compound, symmetry, method, result
Pt2CuAl2, P3m1, DFT (r2SCAN), ρλ product along [001] 15.68 10⁻¹⁶ Ω m²
Ru2MoHf3, P4/mmm, DFT-PBEsol, ρλ product along [001] 15.75 10⁻¹⁶ Ω m²; ν_VRH 0.308; aggregate compressional wave velocity VP 4.804 km/s; polycrystalline transverse sound velocity 2.529 km/s; elastic Debye temperature θD 328.0 K
ZnCuTi2, I4/mmm, DFT-PBEsol, ρλ product along [001] 10.97 10⁻¹⁶ Ω m²